DFT results

## CeCoIn5 in P4/mmm
LDA results
total magnetic moment: 0.6 μB/formula unit

## Mg$_{3}$MoN$_{4}$ in Pmn2$_{1}$, no. 31
HSE06 results
total magnetic moment: 0.00 μB/formula unit

## BaPd$_{2}$In$_{3}$ in Cmcm, no. 63
r2SCAN results
magnetic moment: 0.00 μB/formula unit

## Bi$_{2}$Ni$_{2}$S$_{5}$ in P2$_{1}$/m, no. 11
r²SCAN+rVV10 results
magnetic moment: 0.00 μB per formula unit

## NbVPt6 in P4/mmm
r2SCAN results
net moment: 2.14 μB/formula unit

## CrIr$_{8}$ in I4/mmm, no. 139
r2SCAN results
magnetic moment: 0.47 μB/formula unit

## Ni$_{11}$Ir in P4/mmm, no. 123
r2SCAN results
remark: the magnetic order is undecided
net magnetic moment: 8.8 μB per formula unit

## alpha-NaMnO$_{2}$ in C2/m, no. 12
r²SCAN+U+rVV10 results
magnetic moment per formula unit: 0.00 μB

## Mn$_{2}$PdNi in P4/mmm, no. 123
PBEsol results
remark: other calculations of this phase find no net moment
magnetic moment: 8.64 μB per formula unit

## CuCr$_{2}$Se$_{4}$ in Fd$\bar{3}$m, no. 227
PBE results
total spin moment per formula unit: 5.18 μB

## Sr2MnO3 in Pmn21
r2SCAN results
magnetic moment: 0.00 μB/formula unit

## Mg$_{2}$FeRu$_{3}$Os$_{2}$Si$_{8}$ in P$\bar{1}$, no. 2
r²SCAN+rVV10 results
net magnetic moment: 0.00 μB per formula unit

## SrLa3Rh in P63/mmc
r2SCAN results
magnetic moment per formula unit: 1.0 μB

## FeCoAs in P$\bar{6}$2m, no. 189
rSCAN results
remark: other calculations of this phase find no net moment
net magnetic moment: 3.01 μB per formula unit

## Fe$_{3}$Pt$_{3}$Sb$_{2}$As in P$\bar{6}$, no. 174
PBEsol+SOC results
remark: another spin order may be lower
magnetic moment per formula unit: 8.20 μB

## CuAlF6 in R-3
HSE06 results
net moment per formula unit: 2.0 μB

## Cd$_{2}$Mn$_{2}$Ta$_{2}$O$_{9}$ in P$\bar{3}$c1, no. 165
r2SCAN results
magnetic moment: 0.00 μB per formula unit

## Sc2Mo3GaSi3 in P-1
r2SCAN results
total spin moment: 0.00 μB per formula unit

## CaZnGa in Imm2, no. 44
r2SCAN results
magnetic moment: 0.00 μB/formula unit

## Y$_{5}$Co$_{2}$Au in I4/mcm, no. 140
r2SCAN results
total spin moment: 0.00 μB/formula unit

## Sc$_{2}$ZrS$_{5}$ in C2/m, no. 12
r2SCAN results
magnetic moment per formula unit: 0.00 μB

## PdSeO$_{4}$ in C2/c, no. 15
r²SCAN+rVV10 results
net magnetic moment: 0.00 μB per formula unit

## KMn2Zn2As3 in Pmmm
r2SCAN results
net moment per formula unit: 0.00 μB

## LiInCl2 in I4/mcm
r²SCAN+rVV10 results
total magnetic moment per formula unit: 0.00 μB

## PbPo in Fm$\bar{3}$m, no. 225
r²SCAN+rVV10 results
net magnetic moment: 0.00 μB per formula unit

## Sr$_{6}$Zn$_{2}$Al in Immm, no. 71
r2SCAN results
net moment per formula unit: 0.05 μB

## orthoferrite TbFeO$_{3}$
revPBE results
remark: in its own antiferromagnetic order; 4f moments left out
magnetic moment: 0.00 μB per formula unit

## scheelite CaWO$_{4}$
r²SCAN+rVV10 results
net moment: 0.00 μB/formula unit

## FeNb2VO8 in Imm2
r2SCAN results
remark: another spin order may be lower
magnetic moment: 3.0 μB per formula unit

## Ru$_{9}$Al$_{7}$ in Pm$\bar{3}$m, no. 221
PBEsol results
total magnetic moment: 0.00 μB/formula unit

## PbO2 in Fm-3m
r2SCAN results
magnetic moment: 0.00 μB per formula unit

## CaLa3Bi3Te in Pm-3m
r2SCAN results
magnetic moment: 0.00 μB per formula unit